{"compound": "PtGa2", "space_group": "No. 123", "method": "SevenNet-l3i5 (machine-learned potential)", "cell volume (Z = 1) [Å³]": 55.04}
{"compound": "PtCo", "space_group": "No. 129", "method": "r2SCAN", "conventional cell volume [Å³]": 52.81, "number of formula units Z": 2, "volume per atom [Å³]": 13.20}
{"compound": "GaBr2", "space_group": "C2/m", "method": "vdW-DF-cx", "unit cell volume (12 atoms) [Å³]": 381.5}
{"compound": "GeSc2S2Te2", "space_group": "No. 160", "method": "LDA", "volume of the conventional unit cell (hexagonal axes) [Å³]": 514.3, "number of atoms in the cell": 21}
{"compound": "KLaIn2I6", "space_group": "R3", "method": "r2SCAN", "unit-cell volume (hexagonal axes) [Å³]": 1465, "number of formula units Z": 3, "volume per atom [Å³]": 48.84}
{"compound": "AuTa2C", "space_group": "No. 166", "method": "r2SCAN", "unit cell volume (hexagonal axes) [Å³]": 177.1, "number of formula units Z": 3}
{"compound": "La3LuPt4Sn2", "space_group": "Amm2", "method": "PET-OMat-S (machine-learned potential)", "unit cell volume (Z = 2) [Å³]": 479.6, "volume per atom [Å³]": 23.98}
{"compound": "ZnPbSeTe", "space_group": "No. 156", "method": "r²SCAN+D3(BJ)", "unit-cell volume (8 atoms) [Å³]": 251.1}
{"compound": "AlGa2YN4", "space_group": "No. 6", "method": "PET-OMAD-S+D3(BJ) (machine-learned potential)", "unit cell volume [Å³]": 98.69, "number of formula units Z": 1}
{"compound": "Zr3SSe5", "space_group": "No. 157", "method": "r²SCAN+D3(BJ)", "conventional cell volume [Å³]": 226.2, "number of atoms in the cell": 9}
{"compound": "Zn2AgPt2", "space_group": "No. 127", "method": "PBEsol", "unit cell volume [Å³]": 152.1, "number of formula units Z": 2}
{"compound": "Sc6As3Sb2Bi", "space_group": "No. 12", "method": "r2SCAN", "cell volume (Z = 2) [Å³]": 556.7}
{"compound": "C2H10CeCl3O3", "space_group": "No. 2", "method": "r²SCAN+rVV10", "cell volume (38 atoms) [Å³]": 441.9, "volume per atom [Å³]": 11.63}
{"compound": "NaBiS2", "space_group": "C2/c", "method": "r2SCAN", "conventional cell volume [Å³]": 386.6, "number of atoms in the cell": 16}
{"compound": "ordered In0.6Ga0.4As0.8Sb0.2", "space_group": "No. 160", "method": "PBEsol", "unit-cell volume (hexagonal axes, 30 atoms) [Å³]": 815.5}
{"compound": "CsPbBr3", "space_group": "R-3c", "method": "HSE06", "unit cell volume (hexagonal axes, 30 atoms) [Å³]": 1246}
{"compound": "CuSc2La", "space_group": "No. 99", "method": "LDA", "volume of the unit cell [Å³]": 88.45, "number of atoms in the cell": 4, "volume per atom [Å³]": 22.11}
{"compound": "ordered Sc0.5In0.5N", "space_group": "No. 129", "method": "LDA", "conventional cell volume [Å³]": 92.15, "number of atoms in the cell": 8, "volume per atom [Å³]": 11.52}
{"compound": "In3CuZr5", "space_group": "No. 193", "method": "PBEsol", "cell volume [Å³]": 373.5, "number of atoms in the cell": 18}
{"compound": "Ga2Sc", "space_group": "No. 74", "method": "r2SCAN", "unit cell volume [Å³]": 212.4, "number of formula units Z": 4}
{"compound": "ZrTe", "space_group": "No. 109", "method": "rev-vdW-DF2", "unit cell volume (Z = 4) [Å³]": 192.2, "volume per atom [Å³]": 24.03}
{"compound": "MoNbN", "space_group": "No. 129", "method": "PET-OMAD-S (machine-learned potential)", "unit cell volume (Z = 2) [Å³]": 73.12}
{"compound": "Nb3WO8", "space_group": "No. 47", "method": "MACE-MPA-0 (machine-learned potential)", "cell volume [Å³]": 148.1, "number of atoms in the cell": 12}
{"compound": "NaCdSi", "space_group": "P4/nmm", "method": "MACE-MPA-0 (machine-learned potential)", "unit cell volume [Å³]": 145.2, "number of atoms in the cell": 6}